First-principles data

Q: What does r²SCAN+U give for NiGeTaO₆ (P4₂nm)?
A: The number of 3d electrons per nickel atom in filled states is 8.0, the DOS-weighted average of E − E_VBM over occupied Ni 3d states is -3.45 eV, the number of 4s electrons per germanium atom in filled states is 0.6, the DOS-weighted average of E − E_VBM over occupied Ge 4s states is -8.04 eV, the number of 4p electrons per germanium atom in filled states is 0.9 and the DOS-weighted average of E − E_VBM over occupied Ge 4p states is -5.20 eV.

Task: estimate the r²SCAN+rVV10 result for RbPuSnTe3 (P21/m).
Answer: saturation magnetisation μ_0M_s 0.25 T

Task: estimate the r²SCAN+SOC result for K3OBr (Pm-3m).
Answer: spin-orbit split-off energy 0.023 eV, valence-band spin splitting 0.00 meV, VB spin-splitting coefficient α 0.00 eV Å, conduction band spin-splitting energy 0.00 meV and linear spin-splitting coefficient of the conduction band 0.00 eV Å

Q: What does r²SCAN+rVV10 give for KS2 (I-42d)?
A: The electron effective mass is 4.80 m₀.